PBEsol predicts that Pd$_{13}$Rh$_2$ (P$\bar{1}$, no. 2) (remark: the magnetic order is undecided) has a net moment of 1.53 μB/formula unit.
PBEsol gives AgNi (P6$_3$/mmc, no. 194) (remark: doubtful) a net moment of 0.19 μB/formula unit.
r2SCAN predicts that TaRuSn$_{16}$Zr$_6$O$_{48}$ (P$\bar{3}$1m, no. 162) has a net moment of 5.00 μB/formula unit.
optB86b-vdW predicts that GeBr$_2$ (Pnnm, no. 58) has a net moment of 0.00 μB/formula unit.
r2SCAN gives Mn3Ir3Sn2 (P4mm) (remark: another spin order may be lower) a net moment of 10.29 μB/formula unit.
r2SCAN+rVV10 predicts that GaZn$_4$Ni$_4$LiGe$_2$ (Imma, no. 74) has a net moment of 0.00 μB/formula unit.
PBE+U gives NiAg$_2$ScF$_7$ (Imma, no. 74) a net moment of 0.00 μB/formula unit.
r2SCAN predicts that CsHf3N4 (P63/mmc) has a net moment of 0.00 μB/formula unit.
r2SCAN+U predicts that PdCoSr$_2$O$_4$ (I4/mmm, no. 139) has a net moment of 0.00 μB/formula unit.
r2SCAN+rVV10 gives AgBaSb (P4/nmm, no. 129) a net moment of 0.00 μB/formula unit.
r2SCAN predicts that ZnBe$_3$Ge$_4$As$_8$ (P$\bar{4}$, no. 81) has a net moment of 0.00 μB/formula unit.
r2SCAN gives PdCa$_2$Ge$_2$ (Immm, no. 71) a net moment of 0.00 μB/formula unit.
r2SCAN+U predicts that NiBi$_2$O$_6$ (P4$_2$/mnm, no. 136) has a net moment of 0.00 μB/formula unit.
LDA predicts that Cu$_3$Au$_4$Mn$_2$ (C2/m, no. 12) has a net moment of 8.05 μB/formula unit.
r2SCAN+rVV10 gives CdDyCsSe$_3$ (Cmcm, no. 63) (remark: 4f moments left out) a net moment of 0.00 μB/formula unit.
r2SCAN predicts that LaIrZnAs2 (P4/nmm) has a net moment of 0.00 μB/formula unit.